Q: What does HSE06 + spin-orbit coupling give for orthorhombic SiTe in #36?
A: The undoped thermopower at 600 K with ∇T along a is -596 μV/K, the undoped thermopower at 900 K with ∇T along a is -402 μV/K, the Sb (undoped, 600 K) is -344 μV/K, the Sb (undoped, 900 K) is -216 μV/K, the Seebeck tensor component Scc at 600 K without doping is -310 μV/K and the Seebeck tensor component Scc at 900 K without doping is -217 μV/K.

Q: What does r²SCAN give for orthorhombic Ti₆Sn₅?
A: The magnetic moment is 0.00 Bohr magnetons per atom.

Q: What does r²SCAN+U give for NaVO(PO4) in Pnma?
A: The distance to the convex hull is 32 meV atom⁻¹ and the D_calc is 3.38 g/cm3.

Q: What does AM05 give for tetragonal YHfIr₂Al in #119?
A: The theoretical band gap is 0.00 eV.

Task: estimate the GGA-PBEsol result for rhombohedral Fe₄ZnGa₃ in #166 (-2.4% [11̄00] uniaxial strain).
Answer: lattice parameter c 19.88 Å, D_calc 8.931 g/cm3, average nearest-neighbor distance ⟨dNN⟩ 2.441 Å, min. Ga–1NN distance 2.438 Å, d_max from Ga to its first coordination shell 2.497 Å and average transverse strain 0.832 %

Task: estimate the DD-RSH-CAM result for Li on Mg's site in MgHg2S3 in Imm2.
Answer: E(+/−) - E_VBM 0.76 eV and E_CBM - E(+/−) 1.20 eV

Q: What does r²SCAN+U give for Sr2CoFeO6 in I4/mmm?
A: The number of 3d electrons per cobalt atom in filled states is 6.8, the mean energy of the filled cobalt 3d states measured from the Fermi level is -5.02 eV, the number of 3d electrons per iron atom in filled states is 5.6, the mean energy of the filled iron 3d states measured from the Fermi level is -5.76 eV, the number of 2p electrons per oxygen atom in filled states is 5.1 and the mean energy of the filled oxygen 2p states measured from the Fermi level is -2.53 eV.

Task: estimate the r²SCAN with HSE06's shift result for amorphous Al80B10Si10 oxide (remark: a learned potential made the glass).
Answer: theoretical Tauc gap 5.859 eV and index of refraction at 633 nm 1.632

Q: What does r²SCAN give for Sc3TaNb2C6 in C2/m?
A: The absorptive part of the interband relative permittivity at 3 eV is 9.3 and the absorptive part of the interband relative permittivity at 5 eV is 10.

Q: What does GGA-PBEsol give for Na substituting for Sr in SrFe2OSe2 in Pmmn (1 in 4) (remark: not the ground state; doubtful)?
A: The substitution energy E_sub is 2.28 eV.

Task: estimate the r²SCAN result for tetragonal CaAuGa₃ in #107.
Answer: elastic tensor component C11 111 GPa, elastic tensor component C12 32.6 GPa, elastic tensor component C13 68.3 GPa, elastic tensor component C33 123 GPa, elastic tensor component C44 28.7 GPa and elastic tensor component C66 33.5 GPa

Task: estimate the r²SCAN result for tetragonal Ta₄₉Ni₁₁Si₁₂ in #89.
Answer: Fermi-level density of states 0.50 per eV per atom